Simulation summary

According to r2SCAN+U, rhombohedral FeIn(BO₃)₂ (space group R3̄, rhombohedral) has a CV at 50 K of 15 J/(mol K), a CV at 100 K of 54 J/(mol K), a CV at 200 K of 118 J/(mol K), a CV at 298 K of 156 J/(mol K), a CV at 600 K of 211 J/(mol K) and a CV at 1000 K of 233 J/(mol K).
According to DFT-r2SCAN, monoclinic BiAsO₃ (space group P2₁/c, monoclinic) has a CV at 50 K of 29.5 J/(mol K), a CV at 100 K of 55.5 J/(mol K), a CV at 200 K of 85.0 J/(mol K), a CV at 298 K of 100.5 J/(mol K), a CV at 600 K of 117.0 J/(mol K) and a CV at 1000 K of 122.0 J/(mol K).
At the DFT-r2SCAN level, orthorhombic Ta₅Ga₁₃ (space group Cmmm, orthorhombic) shows a distance to the convex hull of 0.0 meV/atom, a cohesive energy Ec of 4.49 eV/atom, an electronic density of states at the Fermi level N(EF) of 0.26 per eV per atom, an unenhanced Sommerfeld coefficient γ of 11.2 mJ/(mol K²), a volumetric mass density of 10.62 g/cm^3 and a formation energy with SOC of -0.230 eV/atom.
According to PBEsol+DMFT, Hf5TiSi6 (space group C2) has a Sommerfeld coefficient γ of 7.87 mJ/(mol K²).
According to r2SCAN+U, Ba2Gd2Co4O11 (space group P2/m) has a distance to the convex hull of 54 meV/atom, an electronic density of states at the Fermi level N(EF) of 0.10 per eV per atom, an unenhanced Sommerfeld coefficient γ of 4.8 mJ/(mol K²) and a volumetric mass density of 7.14 g/cm^3.
At the DFT-r2SCAN level, rhombohedral Mn₂Co₄GaGe (space group R3̄m, rhombohedral) shows a distance to the convex hull of 0.0 meV/atom, a cohesive energy Ec of 4.27 eV/atom, an electronic density of states at the Fermi level N(EF) of 0.44 per eV per atom, an unenhanced Sommerfeld coefficient γ of 8.32 mJ/(mol K²) and a volumetric mass density of 8.85 g/cm^3.
According to PBEsol+DMFT, monoclinic Ru₄Rh₃Co (space group Pm, monoclinic) ((001) in-plane biaxial strain of -0.8%) has a Sommerfeld coefficient γ of 32.920 mJ/(mol K²).
At the DFT-r2SCAN level, MnNiIrGa (space group I-4m2) shows a distance to the convex hull of 0.0 meV/atom, a cohesive energy Ec of 4.93 eV/atom, an electronic density of states at the Fermi level N(EF) of 0.20 per eV per atom, an unenhanced Sommerfeld coefficient γ of 1.84 mJ/(mol K²), a volumetric mass density of 12 g/cm^3 and a formation energy with SOC of -0.463 eV/atom.
At the PBEsol+DMFT level, rhombohedral Co₂Cu₅Al (space group R3̄m, rhombohedral) (+0.75% [0001] uniaxial strain) shows a Sommerfeld coefficient γ of 71.480 mJ/(mol K²).
According to DFT-r2SCAN, cubic Ni₂₁In₂P₆ (space group Fm3̄m, cubic) has a distance to the convex hull of 0.0 meV/atom, a cohesive energy Ec of 4.65 eV/atom, an electronic density of states at the Fermi level N(EF) of 0.39 per eV per atom, an unenhanced Sommerfeld coefficient γ of 26.7 mJ/(mol K²) and a volumetric mass density of 8.23 g/cm^3.
According to DFT-r2SCAN, tetragonal Li₂Ag₂Au₂InAl (space group P4̄m2, tetragonal) has a distance to the convex hull of 3 meV/atom, a cohesive energy Ec of 3.11 eV/atom, an electronic density of states at the Fermi level N(EF) of 0.26 per eV per atom, an unenhanced Sommerfeld coefficient γ of 4.88 mJ/(mol K²), a volumetric mass density of 9.68 g/cm^3 and a formation energy with SOC of -0.398 eV/atom.
According to r2SCAN+U, PuAm6O12 (space group R-3) has a distance to the convex hull of 1 meV/atom, an electronic density of states at the Fermi level N(EF) of 0.49 per eV per atom, an unenhanced Sommerfeld coefficient γ of 22.2 mJ/(mol K²), a volumetric mass density of 11.04 g/cm^3 and a N(EF) with SOC of 0.61 per eV per atom.
According to DFT-r2SCAN, tetragonal Ti₂Ru₃Al (space group P4/mmm, tetragonal) has a distance to the convex hull of 11 meV/atom, a cohesive energy Ec of 6.15 eV/atom, an electronic density of states at the Fermi level N(EF) of 0.42 per eV per atom, an unenhanced Sommerfeld coefficient γ of 5.88 mJ/(mol K²) and a volumetric mass density of 8.40 g/cm^3.
At the DFT-r2SCAN level, In3GaAl2As6 (space group Pmm2) shows a lowest optical phonon frequency at Γ (imaginary shown as negative) of 49.53 1/cm, a mean coefficient of linear thermal expansion at T = 300 K of 5.031 ×10⁻⁶ K⁻¹, a Grüneisen parameter at 300 K of 0.661, an isobaric heat capacity Cp at T = 300 K of 278.2 J/(mol K) and a third-law entropy at 298.15 K of 404.0 J/(mol K).
According to PBEsol+DMFT, tetragonal VWFe (space group P4/nmm, tetragonal) has a Sommerfeld coefficient γ of 41.16 mJ/(mol K²).
At the r2SCAN+rVV10 level, a-AlSiOxNy (Al:Si = 65:35, O:N = 82:18) (remark: a learned potential made the glass) shows a vibrational contribution to the entropy at 300 K of 1.54 k_B per atom and an E_ZPE of 97.1 meV/atom.
According to PBEsol+DMFT, the (001) surface of V (space group Pm-3n) (11.2 Å film) has a Sommerfeld coefficient γ of 5.543 mJ/(mol K²).
According to DFT-r2SCAN, SrMg2Sn2 (space group P21/m) has a distance to the convex hull of 12 meV/atom, a cohesive energy Ec of 2.84 eV/atom, an electronic density of states at the Fermi level N(EF) of 0.13 per eV per atom, an unenhanced Sommerfeld coefficient γ of 1.50 mJ/(mol K²), a volumetric mass density of 4.43 g/cm^3 and a formation energy with SOC of -0.495 eV/atom.
At the PBEsol+DMFT level, BaNbNiAs2 (space group I-4m2) shows a Sommerfeld coefficient γ of 12.145 mJ/(mol K²).
At the DFT-r2SCAN level, tetragonal Ir₈In (space group I4/mmm, tetragonal) shows a distance to the convex hull of 121 meV/atom, a cohesive energy Ec of 6.53 eV/atom, an electronic density of states at the Fermi level N(EF) of 1.11 per eV per atom, an unenhanced Sommerfeld coefficient γ of 23.49 mJ/(mol K²), a volumetric mass density of 20.59 g/cm^3 and a formation energy with SOC of 0.064 eV/atom.
According to DFT-r2SCAN, monoclinic IrSb₂ (space group P2₁/c, monoclinic) has a vibrational contribution to the entropy at 50 K of 9.6 J/(mol K), a vibrational contribution to the entropy at 100 K of 35.1 J/(mol K), a vibrational contribution to the entropy at 200 K of 77.1 J/(mol K), a vibrational contribution to the entropy at 298 K of 104.7 J/(mol K), a vibrational contribution to the entropy at 600 K of 155.7 J/(mol K) and a vibrational contribution to the entropy at 1000 K of 193.8 J/(mol K).
At the DFT-r2SCAN level, cubic Mg₂PdAu (space group Fm3̄m, cubic) shows a distance to the convex hull of 0.0 meV/atom, a cohesive energy Ec of 3.40 eV/atom, an electronic density of states at the Fermi level N(EF) of 0.30 per eV per atom, an unenhanced Sommerfeld coefficient γ of 2.84 mJ/(mol K²), a volumetric mass density of 8.84 g/cm^3 and a formation energy with SOC of -0.673 eV/atom.
According to PBEsol+DMFT, NbCo4Al (space group F-43m) has a Sommerfeld coefficient γ of 25.146 mJ/(mol K²).
At the DFT-r2SCAN level, hexagonal Ca₂SeTe (space group P6̄m2, hexagonal) shows a third-law entropy at 298.15 K of 158.76 J/(mol K).
At the DFT-r2SCAN level, orthorhombic FePd₈Zn₂ (space group Immm, orthorhombic) shows a distance to the convex hull of 76 meV/atom, a cohesive energy Ec of 3.93 eV/atom, an electronic density of states at the Fermi level N(EF) of 0.52 per eV per atom, an unenhanced Sommerfeld coefficient γ of 13.6 mJ/(mol K²) and a volumetric mass density of 10.58 g/cm^3.
At the PBEsol+DMFT level, tetragonal ScNi₂Ga₇ (space group I4/mmm, tetragonal) shows a Sommerfeld coefficient γ of 7.29 mJ/(mol K²).
At the DFT-r2SCAN level, monoclinic Dy₂Mo₃Si₄ (space group P2₁/c, monoclinic) shows a distance to the convex hull of 5 meV/atom, an electronic density of states at the Fermi level N(EF) of 0.33 per eV per atom, an unenhanced Sommerfeld coefficient γ of 7.02 mJ/(mol K²) and a volumetric mass density of 8.02 g/cm^3.
At the PBEsol+DMFT level, tetragonal WPd₄ (space group I4/m, tetragonal) shows a Sommerfeld coefficient γ of 9.715 mJ/(mol K²).
According to r2SCAN+rVV10, tetragonal Gd₂ZnSb₄ (space group P4̄m2, tetragonal) has a distance to the convex hull of 0.0 meV/atom, a cohesive energy Ec of 3.86 eV/atom, an electronic density of states at the Fermi level N(EF) of 0.30 per eV per atom, an unenhanced Sommerfeld coefficient γ of 5.04 mJ/(mol K²), a volumetric mass density of 7.84 g/cm^3 and a formation energy with SOC of -0.804 eV/atom.
At the DFT-r2SCAN level, cubic MgHfAg₂ (space group Fm3̄m, cubic) shows a lowest optical phonon frequency at Γ (imaginary shown as negative) of 97.58 1/cm, a mean coefficient of linear thermal expansion at T = 300 K of 12.49 ×10⁻⁶ K⁻¹, a Grüneisen parameter at 300 K of 1.843, an isobaric heat capacity Cp at T = 300 K of 99.00 J/(mol K) and a third-law entropy at 298.15 K of 161.88 J/(mol K).
At the PET-OMAD-S (machine-learned potential) level, rhombohedral Ca₂PI (space group R3̄m, rhombohedral) shows a third-law entropy at 298.15 K of 147.68 J/(mol K).
According to DFT-r2SCAN, Sc6OsTe2 (space group P-62m) has a distance to the convex hull of 0.0 meV/atom, a cohesive energy Ec of 4.88 eV/atom, an electronic density of states at the Fermi level N(EF) of 0.85 per eV per atom, an unenhanced Sommerfeld coefficient γ of 18.09 mJ/(mol K²), a volumetric mass density of 5.94 g/cm^3 and a formation energy with SOC of -0.777 eV/atom.